Computed values

At the HSE level, lithium tetracyanoborate (space group No. 215) shows a unit-cell volume (Z = 1) of 166.8 Å³.